## tetragonal Ag2CuVTe4 [P-42m]
r²SCAN+rVV10 results
gravimetric O2 uptake in the first step: 1.9 %